Simulation summary

DFT-r2SCAN run on Yb5Ni4Sn10 (space group P4/mbm, tetragonal) finished: shortest Ni–Sn bond length = 2.51 Å, shortest Yb–Sn bond length = 3.07 Å
DFT-r2SCAN run on Y4Pd2O (space group P2_1/m, monoclinic) finished: reflectivity (450 nm) = 37 %, reflectivity (550 nm) = 42 %, reflectivity (633 nm) = 51 %, reflectivity (650 nm) = 53 %